Computed values

DFT (r2SCAN) run on PaH2Te (Pmmn) finished: DOS(EF) (with SOC) = 0.13 per eV per atom
DFT (r2SCAN) run on platinum hafnium silicide (Pt2HfSi) (#63) finished: DOS(EF) (with SOC) = 0.33 per eV per atom, cohesive energy Ec including the spin-orbit interaction = 6.32 eV/atom
DFT (r2SCAN) run on Mg-Hf-Rh compound Mg2HfRh3 (#164) finished: DOS(EF) (with SOC) = 0.25 per eV per atom, cohesive energy Ec including the spin-orbit interaction = 5.01 eV/atom
DFT (r2SCAN) run on La-Pd-Au-Sn compound La2Pd3AuSn4 (#115) finished: DOS(EF) (with SOC) = 0.45 per eV per atom
DFT (r2SCAN) run on lanthanum iridium silicide (La2Ir3Si) (#166) finished: DOS(EF) (with SOC) = 0.60 per eV per atom, cohesive energy Ec including the spin-orbit interaction = 6.11 eV/atom
DFT (r2SCAN) run on Pu-Ga compound PuGa2 (#191) finished: DOS(EF) (with SOC) = 0.79 per eV per atom
DFT (r2SCAN) run on Au-Ga compound Au2Ga13 (#2) finished: DOS(EF) (with SOC) = 0.35 per eV per atom
DFT (r2SCAN) run on NbPt12Sn3 (P4/mmm) finished: DOS(EF) (with SOC) = 0.30 per eV per atom